{"compound": "SrPt₂As", "space_group": "#122", "method": "hybrid DFT (HSE06)", "unit-cell volume [Å³]": 426.2, "number of formula units Z": 4}
{"compound": "Mn₃O₄(OH)₂", "space_group": "#8", "method": "r2SCAN+U", "unit-cell volume [Å³]": 192.1, "number of formula units Z": 2}
{"compound": "MoRu₃Si₂", "space_group": "#123", "method": "rSCAN", "unit-cell volume [Å³]": 78.61, "number of formula units Z": 1, "volume per atom [Å³]": 13.10}
{"compound": "SrPtAl₄", "space_group": "#51", "method": "DFT (r2SCAN)", "unit-cell volume [Å³]": 240.2, "number of atoms in the cell": 12}
{"compound": "BaSr₄MgSiTe₄", "space_group": "#129", "method": "DFT (r2SCAN)", "unit-cell volume (22 atoms) [Å³]": 787.8}
{"compound": "WTi₂VO₈", "space_group": "#21", "method": "SevenNet-0 (machine-learned potential)", "remark": "doubtful: it relaxed to a cell whose proportions differ from the given one's by over 8%", "unit-cell volume [Å³]": 294.9, "number of formula units Z": 2}
{"compound": "YB₂C₂", "space_group": "#127", "method": "DFT-PBEsol", "unit-cell volume [Å³]": 99.71, "number of formula units Z": 2}
{"compound": "ScTaPd₂Pb₂", "space_group": "#160", "method": "DFT-PBE", "unit-cell volume (hexagonal axes) [Å³]": 394.5, "number of atoms in the cell": 18}
{"compound": "MgPbCdSnTe₄", "space_group": "#10", "method": "BEEF-vdW", "unit-cell volume (Z = 1) [Å³]": 255.4}
{"compound": "ScBiSe₃", "space_group": "#11", "method": "hybrid DFT (HSE06)", "unit-cell volume [Å³]": 287.5, "number of atoms in the cell": 10, "volume per atom [Å³]": 28.75}
{"compound": "Ag₁₆Ga₈B₈SeS₃₁", "space_group": "#1", "method": "r2SCANh", "unit-cell volume (64 atoms) [Å³]": 1204, "volume per atom [Å³]": 18.82}
{"compound": "Ca₅Mg₄Co₂", "space_group": "#55", "method": "DFT-PBE", "unit-cell volume (Z = 2) [Å³]": 584.3}
{"compound": "wurtzite LiF", "space_group": "#186", "method": "SevenNet-0 (machine-learned potential)", "unit-cell volume (Z = 2) [Å³]": 42.42}
{"compound": "Zr₃GaC", "space_group": "#63", "method": "DFT-PBEsol", "unit-cell volume (20 atoms) [Å³]": 346.0}
{"compound": "K₂Mn₃S₄", "space_group": "#72", "method": "DFT-PBE", "unit-cell volume (Z = 4) [Å³]": 821.5}
{"compound": "CaC₂", "space_group": "#2", "method": "DFT-PBEsol", "unit-cell volume [Å³]": 46.46, "number of atoms in the cell": 3, "volume per atom [Å³]": 15.49}
{"compound": "HfTiNi2Cu2Ga2", "space_group": "P-4m2", "method": "DFT (r2SCAN)", "unit-cell volume [Å³]": 107.3, "number of atoms in the cell": 8, "volume per atom [Å³]": 13.41}
{"compound": "RuPtCuAl3", "space_group": "Amm2", "method": "DFT-PBEsol", "unit-cell volume [Å³]": 165.3, "number of atoms in the cell": 12, "volume per atom [Å³]": 13.77}
{"compound": "Ba₃MgSn₂O₉", "space_group": "#164", "method": "DFT (r2SCAN)", "unit-cell volume (Z = 1) [Å³]": 212.1}
{"compound": "Fr4CoO4", "space_group": "C2/m", "method": "r2SCAN+U+rVV10", "unit-cell volume (Z = 2) [Å³]": 439.7, "volume per atom [Å³]": 24.43}
{"compound": "BaBrCl", "space_group": "#216", "method": "r2SCAN+rVV10", "unit-cell volume (Z = 4) [Å³]": 419.5, "volume per atom [Å³]": 34.96}
{"compound": "TiCoSi₄", "space_group": "#38", "method": "MACE-MPA-0 (machine-learned potential)", "unit-cell volume (12 atoms) [Å³]": 153.2}
{"compound": "Pm3Ac2S4", "space_group": "P-3m1", "method": "r2SCAN+rVV10", "unit-cell volume (9 atoms) [Å³]": 244.9}
{"compound": "BeAl₂SnN₄", "space_group": "#26", "method": "HSEsol", "unit-cell volume [Å³]": 335.7, "number of atoms in the cell": 32}
{"compound": "YCu₄In", "space_group": "#216", "method": "DFT (r2SCAN)", "unit-cell volume (24 atoms) [Å³]": 369.8}
{"compound": "CaTiTeO6", "space_group": "P-31c", "method": "DFT (r2SCAN)", "unit-cell volume [Å³]": 230.9, "number of formula units Z": 2}
{"compound": "gamma-Nb₄N₃", "space_group": "#139", "method": "DFT (r2SCAN)", "unit-cell volume [Å³]": 166.5, "number of atoms in the cell": 14}
{"compound": "Al₂Mo₅", "space_group": "#166", "method": "DFT (r2SCAN)", "unit-cell volume (hexagonal axes, Z = 3) [Å³]": 324.3}
{"compound": "Ga₆NPSb₄", "space_group": "#25", "method": "DFT (LDA)", "unit-cell volume (12 atoms) [Å³]": 278.5}
{"compound": "SrHfF6", "space_group": "R-3m", "method": "MS0", "unit-cell volume (hexagonal axes, 24 atoms) [Å³]": 339.2}
{"compound": "ZrGe2O6", "space_group": "C2", "method": "DFT (r2SCAN)", "unit-cell volume (18 atoms) [Å³]": 293.4}
{"compound": "Sc2Al", "space_group": "I4/mmm", "method": "DFT-PBEsol", "unit-cell volume [Å³]": 123.6, "number of formula units Z": 2}